{"formula": "Al₂CoPt₂MnTi₂", "sg": "C2, monoclinic", "xc": "PET-OMat-S (machine-learned potential)", "remark": "not the ground state", "enthalpy of formation [eV atom⁻¹]": -0.75}
{"formula": "C₁₈H₁₄Cl₂N₂Pd", "sg": "C2/c, monoclinic", "xc": "r²SCAN+rVV10", "enthalpy of formation [eV atom⁻¹]": -0.08}
{"formula": "Ti₂NaCl₇", "sg": "P2₁/m, monoclinic", "xc": "r²SCAN+U+rVV10", "enthalpy of formation [eV atom⁻¹]": -1.89}
{"formula": "CuMgKS₂", "sg": "P2/c, monoclinic", "xc": "PBEsol+D3(BJ)", "remark": "doubtful: it includes the strain energy of another functional's geometry", "enthalpy of formation [eV atom⁻¹]": -1.06}